Calculated properties

## Sn5S2Se3 [I4/mmm, tetragonal]
BEEF-vdW results
unit-cell volume: 551.6 Å³
number of formula units Z: 2
volume per atom: 27.58 Å³

## Ta2W [Fmmm, orthorhombic]
DFT-LDA results
unit-cell volume (Z = 4): 197.3 Å³

## CaAl2Si2-type BaMg2As2 [P-3m1]
HSE06 hybrid DFT results
unit-cell volume (Z = 1): 134.9 Å³

## Ba6Mn2PdTe3O18 [P-3m1, trigonal]
r²SCAN+U results
unit-cell volume: 421.2 Å³
number of formula units Z: 1
volume per atom: 14.04 Å³

## Sc2In2GaN5 [C2/m]
DFT (PBEsol) results
unit-cell volume: 228.1 Å³
number of atoms in the cell: 20

## CrRh3 [Pm-3m, cubic]
PET-OMat-S (machine-learned potential) results
unit-cell volume: 54.39 Å³
number of atoms in the cell: 4

## HfTi3O8 [Cmmm]
GFN1-xTB (tight binding) results
unit-cell volume: 232.5 Å³
number of atoms in the cell: 24

## TiTe [P-6m2]
r2SCAN meta-GGA results
unit-cell volume (Z = 1): 42.48 Å³

## PbCdSTe [P3m1, trigonal]
r2SCAN meta-GGA results
unit-cell volume (4 atoms): 137.1 Å³

## w-BN [P63mc, hexagonal]
RPBE results
unit-cell volume (4 atoms): 24.10 Å³

## Ba2NbTiO6 [P4/mmm, tetragonal]
revPBE results
unit-cell volume (Z = 1): 138.2 Å³

## Ca2Sc2O5 [P4/mmm]
r2SCAN meta-GGA results
unit-cell volume (Z = 1): 122.6 Å³
volume per atom: 13.62 Å³

## Ni4SiGe3 [Pm, monoclinic]
PET-OMAD-S (machine-learned potential) results
unit-cell volume (8 atoms): 102.3 Å³

## Ta4Ru5Ga [P4/mmm]
r2SCAN meta-GGA results
unit-cell volume: 153.0 Å³
number of formula units Z: 1

## SnSi4C3Ge2 [P3m1, trigonal]
DFT (PBE) results
unit-cell volume: 158.0 Å³
number of atoms in the cell: 10

## Mg3InN [Pm-3m]
HSE06 hybrid DFT results
unit-cell volume (5 atoms): 83.20 Å³

## NpPd2Si2 [I4/mmm, tetragonal]
r2SCAN meta-GGA results
unit-cell volume: 174.2 Å³
number of formula units Z: 2
volume per atom: 17.42 Å³

## PtMoS4 [P63/mmc, hexagonal]
r²SCAN+rVV10 results
unit-cell volume (12 atoms): 227.4 Å³

## Ba2ZnMoO6 [Fm-3m]
HSE06 hybrid DFT results
unit-cell volume (Z = 4): 531.9 Å³

## InSn [P-6m2, hexagonal]
MS2 results
unit-cell volume: 51.28 Å³
number of formula units Z: 1
volume per atom: 25.64 Å³

## WNbS3Se [P3m1, trigonal]
PBE+D3(BJ) results
unit-cell volume (6 atoms): 111.6 Å³

## Ba2UP2O10 [C2/m]
PET-MAD-S 1.6 (machine-learned potential) results
unit-cell volume (30 atoms): 467.8 Å³

## Cs2KMoF6 [Fm-3m, cubic]
r2SCAN meta-GGA results
unit-cell volume (Z = 4): 779.3 Å³

## Zn2ScGa3O8 [R-3m, rhombohedral]
r²SCAN+D3(BJ) results
unit-cell volume (hexagonal axes): 445.8 Å³
number of atoms in the cell: 42